First-principles data

| crystal | space group | theory | remark | result |
|---|---|---|---|---|
| CdFe₄Ta | F4̄3m | SOGGA11 | another spin order may be lower | total spin moment per formula unit 6.12 μB |
| Co2Pt3NiAu2 | P-1 | DFT (r2SCAN) | another spin order may be lower | total magnetic moment 5.52 μB/formula unit |
| TaS₂Cl₂ | C2/m | r²SCAN+rVV10 | - | total spin moment 0.00 μB/formula unit |
| SnV(BO3)2 | R-3 | DFT (r2SCAN) | - | magnetic moment per formula unit 0.00 μB |
| K3Zn2F7 | I4/mmm | r²SCAN+rVV10 | - | net magnetic moment 0.00 μB/formula unit |
| Zn₂CuSr₂As₃ | P6₃/mmc | hybrid DFT (HSE06) | - | magnetic moment 0.00 μB/formula unit |
| Sc2MgCu2 | P4/mbm | DFT (r2SCAN) | - | M_tot per f.u. 0.00 μ_B |
| Cs2CdNp2S6 | C2/m | r²SCAN+rVV10 | - | net moment per formula unit 0.00 μB |
| MnCo₂Fe | P4mm | DFT (PBE) | doubtful; another spin order may be lower | magnetic moment 2.98 μB per formula unit |
| AlTa₂Hf₄C₅ | P6̄2m | DFT (r2SCAN) | - | total spin moment 0.00 μB/formula unit |
| Ag₂ThP₂ | P3̄m1 | DFT (r2SCAN) | - | net moment per formula unit 0.00 μB |
| Ti₄FeMgO₁₀ | Amm2 | r²SCAN+U | - | M_tot 0.00 μB per formula unit |